First-principles data

r2SCAN+U predicts that spinel cobalt rhodite has a volume of the conventional unit cell (56 atoms) of 620.5 Å³.
DFT-r2SCAN gives MgAl2SiP4 (space group Pmc21) a volume of the conventional unit cell (32 atoms) of 663.0 Å³ and a volume per atom of 20.72 Å³.
r2SCAN+rVV10 predicts that CdAl (space group P-3m1) has a volume of the conventional unit cell (Z = 6) of 225.4 Å³.
DFT-PBEsol predicts that Ag4Cl3Br (space group P4/mmm) has a volume of the conventional unit cell of 153.3 Å³, a number of formula units Z of 1 and a volume per atom of 19.16 Å³.